Boltzmann equation in r2SCAN predicts that Ba$_{2}$Ge (space group Fm-3m, cubic) (temperature: 300) has a mean lattice thermal conductivity in r2SCAN at 300 K of 2.24 W/(m K), a lattice thermal conductivity in its worst direction at 300 K by the Boltzmann equation in r2SCAN of 2.24 W/(m K), a ratio of the best direction's lattice thermal conductivity to the worst's at 300 K by the Boltzmann equation in r2SCAN of 1.00, a mean width of the phonons, as a share of their frequency, at 300 K by the Boltzmann equation in r2SCAN of 4.29 % and a share of the lattice thermal conductivity that is tunnelling between modes at 300 K by the Boltzmann equation in r2SCAN of 4.14 %.
Boltzmann equation in r2SCAN predicts that TaIrSn (space group F-43m) (temperature: 300) has a mean lattice thermal conductivity in r2SCAN at 300 K of 21.5 W/(m K), a lattice thermal conductivity in its worst direction at 300 K by the Boltzmann equation in r2SCAN of 21.47 W/(m K), a ratio of the best direction's lattice thermal conductivity to the worst's at 300 K by the Boltzmann equation in r2SCAN of 1.00, a mean width of the phonons, as a share of their frequency, at 300 K by the Boltzmann equation in r2SCAN of 0.31 % and a share of the lattice thermal conductivity that is tunnelling between modes at 300 K by the Boltzmann equation in r2SCAN of 0.28 %.